Calculated properties

Q: What does HSE give for the (C_N–H_i) defect complex in AlN (remark: C_N–H_i(+4) may not be converged; C_N(+5) may not be converged)?
A: The association energy (isolated defects minus complex) for EF at the VBM is -0.28 eV.

Q: What does PBE0 give for Ge on Zr's site next to a vacancy of Zr in monoclinic ZrO2 (space group P21/c) (remark: Ge_Zr–v_Zr(-4) may not be converged; v_Zr can rearrange into a lower defect)?
A: The association energy (isolated defects minus complex) for (Ge_Zr-V_Zr) (q = -4) from Ge_Zr (q = 0) + V_Zr (q = -4) is 0.58 eV.

Task: estimate the HSE result for the (N_O–Sc_Hf) defect complex in m-HfO2.
Answer: association energy (isolated defects minus complex) for (N_O-Sc_Hf) (q = +1) from N_O (q = +2) + Sc_Hf (q = -1) 0.85 eV and association energy (isolated defects minus complex) for (N_O-Sc_Hf) (q = -2) from N_O (q = -1) + Sc_Hf (q = -1) -0.39 eV

Task: estimate the HSE result for the (La_Al–H_i) defect complex in corundum (Al2O3).
Answer: association energy (isolated defects minus complex) for EF at midgap 0.46 eV, association energy (isolated defects minus complex) for EF at the CBM 0.15 eV and association energy (isolated defects minus complex) for neutral defects 0.03 eV

Q: What does r²SCAN give for the (Mg_Hf–Si_Hf) defect complex in HfZrO4 (space group Pc) (compositionally ordered alloy) (remark: the host may rearrange around Mg_Hf–Si_Hf(+1); a lower state of Mg_Hf–Si_Hf(+1) may be missing; the host may rearrange around Mg_Hf(0))?
A: The association energy (isolated defects minus complex) for (Mg_Hf-Si_Hf) (q = +1) from Mg_Hf (q = 0) + Si_Hf (q = +1) is 1.57 eV.